{"compound": "Al1 Rh8", "space_group": "I4/mmm", "method": "r²SCAN", "bulk modulus B_0 [GPa]": 259}
{"compound": "Ba1 C2 Ru2", "space_group": "I4/mmm", "method": "PBEsol+DMFT", "largest local d moment surviving at long times in the paramagnet [μ_B]": 0.063, "largest equal-time local magnetic moment of any d shell [μ_B]": 1.503, "m*/m_band": 1.086}
{"compound": "ThTe (111)/cubic HfO2 (111)", "method": "r2SCAN+rVV10 with HSE06 band edges", "remark": "this method failed a lab check: a barrier's change between two metals on one substrate", "φ_Bn [eV]": 0.389, "φ_Bp [eV]": 5.04}
{"compound": "LaZr4Zn5", "space_group": "P4/mmm", "method": "r²SCAN", "average La Bader charge [e]": 0.97, "average Zr Bader charge [e]": 1.10, "average Zn Bader charge [e]": -1.07}